According to DFT (r2SCAN), orthorhombic lithium hexafluoroaluminate has an electron density of states mass of 0.70 m_e, an effective density of conduction states at 300 K of 1.5e+19 per cm³, a distance to the next conduction band of 1.23 eV, a hole mass of 7.5 m_e, a hole density of states mass of 7.0 m_e and an effective density of valence states at 300 K of 4.7e+20 per cm³.
At the r²SCAN+U level, barium nickel tungstate (Ba₂NiWO₆) (Fm3̄m) shows an electron density of states mass of 4.4 m_e, an effective density of conduction states at 300 K of 2.3e+20 per cm³, a distance to the next conduction band of its spin of 0.16 eV, a hole mass of 2.8 m_e, a hole density of states mass of 9.6 m_e and an effective density of valence states at 300 K of 7.5e+20 per cm³.
At the DFT (r2SCAN) level, ZrAmO₃ (Pnma) shows an electron density of states mass of 1.1 m_e, an effective density of conduction states at 300 K of 2.9e+19 per cm³, a distance to the next conduction band of its spin of 0.00 eV, a hole mass of 12 m_e, a hole density of states mass of 13 m_e and an effective density of valence states at 300 K of 1.2e+21 per cm³.
According to DFT (r2SCAN), Cu₃PSe₃S (Cm) has an electron density of states mass of 0.43 m_e, an effective density of conduction states at 300 K of 7e+18 per cm³, a distance to the next conduction band of 0.83 eV, a hole mass of 0.56 m_e, a hole density of states mass of 1.2 m_e and an effective density of valence states at 300 K of 3.2e+19 per cm³.
According to DFT (r2SCAN), 15R-zinc sulfide has an electron density of states mass of 0.20 m_e, an effective density of conduction states at 300 K of 2.2e+18 per cm³, a distance to the next conduction band of 0.94 eV, a hole mass of 1.1 m_e, a hole density of states mass of 1.8 m_e and an effective density of valence states at 300 K of 6.1e+19 per cm³. In experiments on ZnS (phase not stated), the hole mass is 0.57 m_e (average weighted mass).
At the r²SCAN+U level, VCrY₂O₈ (F222) shows an electron density of states mass of 1.9 m_e, an effective density of conduction states at 300 K of 6.3e+19 per cm³, a distance to the next conduction band of its spin of 1.36 eV, a distance to the conduction bottom of the other spin of 0.69 eV, a hole mass of 5.9 m_e and a hole density of states mass of 5.6 m_e.
At the DFT (r2SCAN) level, CmSF (P4/nmm) shows an electron density of states mass of 0.53 m_e, an effective density of conduction states at 300 K of 9.6e+18 per cm³, a distance to the next conduction band of its spin of 0.93 eV, a hole mass of 0.75 m_e, a hole density of states mass of 2.0 m_e and an effective density of valence states at 300 K of 7.4e+19 per cm³.
According to r²SCAN+rVV10, Gd₂BaSe₄ (Pnma) has an electron density of states mass of 0.38 m_e, an effective density of conduction states at 300 K of 6e+18 per cm³, a distance to the next conduction band of its spin of 0.22 eV, a distance to the conduction bottom of the other spin of 0.09 eV, a hole mass of 0.87 m_e and a hole density of states mass of 0.96 m_e.
At the DFT (r2SCAN) level, MoTlLiO₄ (Cm) shows an electron density of states mass of 1.6 m_e, an effective density of conduction states at 300 K of 5.2e+19 per cm³, a distance to the next conduction band of 0.15 eV, a hole mass of 2.1 m_e, a hole density of states mass of 4.8 m_e and an effective density of valence states at 300 K of 2.6e+20 per cm³.
At the r²SCAN+rVV10 level, yttrium(III) telluride (Y₂Te₃) (Fddd) shows an electron density of states mass of 0.94 m_e, an effective density of conduction states at 300 K of 2.3e+19 per cm³, a distance to the next conduction band of 0.00 eV, a hole mass of 0.50 m_e, a hole density of states mass of 0.84 m_e and an effective density of valence states at 300 K of 1.9e+19 per cm³.
At the r²SCAN+rVV10 level, SrThP2 (R-3m) shows an electron density of states mass of 0.85 m_e, an effective density of conduction states at 300 K of 1.9e+19 per cm³, a distance to the next conduction band of 1.93 eV, a hole mass of 0.61 m_e, a hole density of states mass of 1.0 m_e and an effective density of valence states at 300 K of 2.6e+19 per cm³.
According to r²SCAN+U+rVV10, RuNiCsCl₆ (P312) has an electron density of states mass of 11 m_e, an effective density of conduction states at 300 K of 8.8e+20 per cm³, a distance to the next conduction band of its spin of 1.35 eV, a hole mass of 13 m_e, a hole density of states mass of 10 m_e and an effective density of valence states at 300 K of 8.1e+20 per cm³.
According to r²SCAN+rVV10, Cs3AgMg2Cl8 (P-3m1) has an electron density of states mass of 0.49 m_e, an effective density of conduction states at 300 K of 8.5e+18 per cm³, a distance to the next conduction band of 1.62 eV, a hole mass of 9.0 m_e, a hole density of states mass of 21 m_e and an effective density of valence states at 300 K of 2.4e+21 per cm³.
At the r²SCAN+U+rVV10 level, Mn₂ZnCs₃Cl₉ (R3m) shows an electron density of states mass of 0.80 m_e, an effective density of conduction states at 300 K of 1.8e+19 per cm³, a distance to the next conduction band of its spin of 0.55 eV, a hole mass of 5.8 m_e, a hole density of states mass of 6.8 m_e and an effective density of valence states at 300 K of 4.5e+20 per cm³.
At the DFT (r2SCAN) level, RuCa₃NaO₆ (R3̄c) shows an electron density of states mass of 8.3 m_e, an effective density of conduction states at 300 K of 6e+20 per cm³, a distance to the next conduction band of its spin of 0.00 eV, a hole mass of 4.4 m_e, a hole density of states mass of 13 m_e and an effective density of valence states at 300 K of 1.2e+21 per cm³.
According to r²SCAN+rVV10, C₈H₁₆N₂O₆ (P2₁/c) has an electron density of states mass of 14 m_e, an effective density of conduction states at 300 K of 1.3e+21 per cm³, a distance to the next conduction band of 0.00 eV, a hole mass of 24 m_e, a hole density of states mass of 17 m_e and an effective density of valence states at 300 K of 1.7e+21 per cm³.